First-principles data

formula & symmetry & theory & result \\
\hline
rhombohedral MnTi$_3$Ta$_2$ & R$\bar{3}$m & HSEsol & unit-cell volume (hexagonal axes) 279.7 Å³; number of atoms in the cell 18; volume per atom 15.54 Å³ \\
orthorhombic B$_4$P$_3$Sb & Amm2 & SevenNet-l3i5 (machine-learned potential) & volume of the unit cell 210.6 Å³; number of atoms in the cell 16; volume per atom 13.16 Å³ \\
orthorhombic CuBa$_2$Si$_3$ & Fmmm & SevenNet-0 (machine-learned potential) & volume of the conventional unit cell 1221 Å³; number of atoms in the cell 48 \\
tetragonal Ga$_2$SrB$_2$N & I4/mmm & AM05 & conventional cell volume 159.3 Å³; number of atoms in the cell 12; volume per atom 13.28 Å³ \\
AgIn2AsS2 & I-4m2 & DFT (PBEsol) & unit cell volume (Z = 2) 303.8 Å³; volume per atom 25.32 Å³ \\
calcium magnesium orthosilicate olivine & - & DFT (r2SCAN) & unit cell volume (Z = 4) 338.8 Å³ \\
rhombohedral Al$_4$PdNiCo$_2$ & R$\bar{3}$m & DFT (r2SCAN) & volume of the conventional unit cell (hexagonal axes) 297.1 Å³; number of formula units Z 3; volume per atom 12.38 Å³ \\
monoclinic bismuth monoselenide & P2$_1$/c & PBE+D3(BJ) & cell volume V (8 atoms) 236.8 Å³; volume per atom 29.60 Å³ \\
rhombohedral InSiP & R3m & DFT (PBEsol) & volume of the conventional unit cell (hexagonal axes, Z = 6) 421.1 Å³; volume per atom 23.39 Å³ \\
cubic metallic lead & Fm$\bar{3}$m & PET-OMat-S (machine-learned potential) & volume of the unit cell (4 atoms) 130.0 Å³ \\
YCuZnAl2 & I4mm & DFT-LDA & cell volume 168.6 Å³; number of formula units Z 2 \\
tetragonal InPdMg$_5$ & P4/mmm & vdW-DF-C09 & unit cell volume 148.5 Å³; number of formula units Z 1 \\
cubic HgCdSe$_2$ & Fd$\bar{3}$m & PET-OMAD-S (machine-learned potential) & cell volume V 1446 Å³; number of atoms in the cell 64 \\
orthorhombic Au$_2$CsAs & Pnma & DFT (r2SCAN) & unit cell volume (Z = 4) 525.4 Å³ \\
tetragonal RhCr$_4$V$_5$ & P4/mmm & DFT (r2SCAN) & unit cell volume 128.4 Å³; number of formula units Z 1; volume per atom 12.84 Å³ \\
orthorhombic AlCu$_4$Ag$_2$ & Imm2 & DFT (r2SCAN) & volume of the conventional unit cell (14 atoms) 190.4 Å³ \\
tetragonal IrFe$_4$ & I4/m & DFT (PBEsol) & unit cell volume 117.8 Å³; number of formula units Z 2 \\
TaRhZn & P4/nmm & DFT (r2SCAN) & cell volume V 90.42 Å³; number of formula units Z 2 \\
trigonal Cd$_3$SSe$_2$ & P3m1 & DFT (r2SCAN) & volume of the unit cell 166.3 Å³; number of formula units Z 1; volume per atom 27.72 Å³ \\
monoclinic Pt$_3$Se$_4$Te$_2$ & C2/m & optB88-vdW & unit cell volume 431.8 Å³; number of formula units Z 2 \\
monoclinic Tl$_2$TeS$_4$ & C2/m & PET-OMat-S+D3(BJ) (machine-learned potential) & volume of the unit cell 363.6 Å³; number of atoms in the cell 14 \\
orthorhombic Cu$_3$TiSi$_3$ & Cmcm & DFT (r2SCAN) & unit cell volume (28 atoms) 357.8 Å³ \\
monoclinic Cu$_3$SbSe$_4$ & Pc & PET-OMat-S (machine-learned potential) & unit cell volume (16 atoms) 373.6 Å³; volume per atom 23.35 Å³ \\
cubic Al$_4$CoCdO$_8$ & F$\bar{4}$3m & PET-OMat-S (machine-learned potential) & cell volume (Z = 4) 579.2 Å³; volume per atom 10.34 Å³ \\